First-principles data

MnNb8 (space group I4/mmm, no. 139) by PET-OMat-S (machine-learned potential) => cell volume (Z = 2) 315.0 Å³
Ni5Si (space group P-62m, no. 189) by r2SCAN meta-GGA => cell volume 62.32 Å³, number of formula units Z 1